Calculated properties

CuGaTeS (I2_12_12_1), (110)-oriented surface; HSE06, as a correction to r2SCAN+rVV10; surface ionisation energy by HSE06 5.45 eV; surface electron affinity by HSE06 4.10 eV
Fe2MoO6 (R3m), (0001) surface; r2SCAN+U; surface energy 0.54 J/m²
Ag(100)/tetragonal ZrO2(001) stack; r2SCAN+rVV10; shortest distance across 2.30 Å; interface dipole 0.12 eV
Rb2CaNpO6 (Fm-3m), neptunium-237 Mössbauer spectra; r²SCAN; isomer shift against NpAl2 (Np) -90 mm/s; quadrupole coupling (Np) 0.00 mm/s
TiRuRhIn (F-43m); DFT-LDA; lowest optical phonon at the zone centre (negative if imaginary) 206.5 cm⁻¹
Mg2MnPuO6 (R3); r2SCAN+U shifted to the HSE06 gap; refractive index at long wavelengths 2.36; electronic permittivity 5.57; refractive index at 589 nm 2.64; birefringence at long wavelengths 0.102; birefringence at 589 nm 0.166; onset of direct absorption at 1 per μm 2.61 eV
Cu3Au-type Ni3In, (311)-oriented surface, 4.4 Å film; r²SCAN; net moment 0.32 μB per atom
ScIn3AlN5 (Imm2), +2% biaxial strain in the (001) plane; DSH; theoretical band gap 1.78 eV
Y5ZrN4F4 (R-3m); r2SCAN+D4; least plasma energy over polarisations 0.06 eV; ratio of the second-greatest to the greatest of the three principal plasma energies 1; share of sunlight that a flat surface absorbs 47 %
CsHg3Br7 (C2/m); HSE; theoretical band gap 2.74 eV
hexagonal dicobalt germanide (P6_3/mmc), double counting: fixed, bands: r2scan, kelvin: 600; r2SCAN+DMFT at 600 K with a fixed double counting, paramagnetic, with an assumed rate for phonons (remark: with mostly assumed scattering); resistivity at 600 K by DMFT 66 μΩ cm
Sr2ZrRh4Sb3 (P-4m2); r²SCAN; quadrupole coupling size (Zr) 29.8 MHz; highest NQR line (Zr) 8.93 MHz
CdHgZn3Te5 (P1), Te(i)[0] center, 30-atom cell; HSE; theoretical widest gap near the Fermi level 1.179 eV; theoretical gap between filled and empty levels 1.179 eV
C14H14Cl2N4Zn (P2_1), Se(Cl) center, site 2a at 0.39 0.02 0.13; r2SCAN+rVV10 with HSE06 band edges; transition level above valence band (+1/0) 0.76 eV; transition level below conduction band (+1/0) 4.52 eV; transition level above valence band (0/-1) 2.81 eV; transition level below conduction band (0/-1) 2.47 eV
glassy Ge25Se64Si11; r2SCAN+rVV10 (remark: a learned potential made the glass; this method failed its lab check; its conductivities tend to be low); Allen-Feldman thermal conductivity at 300 K 0.154 W/(m K); thermal diffusivity at 300 K 0.123 mm²/s
Ca3Pd4Bi8 (Pbam); r2SCAN+rVV10; reflectance (450 nm) 50 %; reflectance (550 nm) 58 %; reflectance (633 nm) 61 %; reflectance (650 nm) 61 %
BaTiN2 (P4/nmm); r2SCAN+rVV10; theoretical band gap 0.97 eV
LiPtIn2 (Fm-3m), V(Pt)[0] center, 32-atom cell, from the pure elements; MACE-MPA-0 (machine-learned potential); defect formation energy 2.07 eV
c-BN(001) covered by Nb3Sn; r²SCAN; interface energy 3.38 J/m²
Ba2Si (Pnma), Y on Ba's site, site 4c at 0.15 0.25 0.58, in the growth that favours it most; r2SCAN with HSE06 band edges (remark: further charges may be stable); formation energy with Fermi level in mid gap -0.01 eV
LiPrGe (P-62m); HSE; undoped conductivity over relaxation time (600 K) 9.2 ×10¹⁸ per Ω m s; undoped conductivity over relaxation time (900 K) 15 ×10¹⁸ per Ω m s
Ba2Mg4InSn3 (P-4m2); r²SCAN; absorption of a small sphere in water (400 to 700 nm) 11 μm²/μm³; absorption of a small sphere in water (700 to 1350 nm) 7.8 μm²/μm³
La2ZnSi (Fm-3m); r2SCAN+D3(BJ); density of states within about 0.2 eV of the Fermi level 0.578 states/eV per atom; mean Fermi velocity 4.211 10⁵ m/s
Sr4Ir4CdInSi2 (I4mm); r²SCAN; density 7.944 g/cm³; mean distance to the nearest neighbour 2.705 Å; lattice constant a 6.163 Å; lattice constant c 15.44 Å; mean distance from In to its 4 nearest neighbours 2.712 Å; mean distance from Cd to its 4 nearest neighbours 2.782 Å